1. rock salt MgTe: TPSS cell volume 212.2 Å³, number of formula units Z 4, volume per atom 26.53 Å³
2. CuIn<sub>2</sub>Ni<sub>2</sub>Pd (Cmmm): DFT-PBEsol cell volume 200.7 Å³, number of atoms in the cell 12
3. AgBiFLa (P4/nmm): hybrid DFT (HSE06) cell volume 178.8 Å³, number of formula units Z 2, volume per atom 22.35 Å³
4. AgCdInS3 (Cm): HSE06+D3 cell volume (Z = 2) 288.2 Å³
5. K2Ta15O32 (R-3): DFT (r2SCAN) cell volume (hexagonal axes, 147 atoms) 1887 Å³, volume per atom 12.84 Å³
6. cubic Ca₂FeMoO₆ (#225): DFT (r2SCAN) cell volume (40 atoms) 472.9 Å³
7. Cs<sub>2</sub>In<sub>2</sub>O<sub>16</sub>Te<sub>6</sub> (P-1): PBE0 cell volume (Z = 1) 490.6 Å³
8. H<sub>2</sub>Sr (Fm-3m): DFT (r2SCAN) cell volume (12 atoms) 201.2 Å³